Computed values

HSE06 predicts that tetragonal GaAl3As4 in I-42m has a theoretical Eg (direct) of 2.10 eV, a theoretical E_gap with SO coupling of 1.99 eV, a volumetric mass density of 4.08 g cm⁻³ and a formation energy with respect to competing phases of 3 meV atom⁻¹. Measurements on Ga0.25Al0.75As (alloy, F-43m) find a smallest direct gap of 2.42 eV (300 K, Schottky barrier photoresponse) and a band gap of 2.0 eV (300 K, indirect, Schottky barrier photoresponse).